{"compound": "H8NC3Cl", "space_group": "P21/c, #14", "method": "DFT-LDA", "hole mass (harmonic mean over directions) [m_e]": 3.031}
{"compound": "titanium carbide TiC8", "space_group": "P6/mmm, #191", "method": "r2SCAN meta-GGA", "net magnetic moment [μB per atom]": 0.00}